DFT results

With hybrid DFT (HSE06), we obtain for trigonal Ra3MgNb2O9 (radium magnesium niobium oxide) (P-3m1) a calculated band gap of 4.30 eV.

Calculations on InF3 (R-3c) with r2SCAN+rVV10 yield a calculated band gap of 5.12 eV. Experiment gives InF3 (R-3c) a band gap of 8.2 eV.